Simulation summary

[HSE06] GaCdAgTe2Se in Cc, monoclinic, -1.5% biaxial strain in the (100) plane: longest distance from Cd to its first shell of neighbours = 2.858 Å, strain normal to the (100) plane = 1.222 %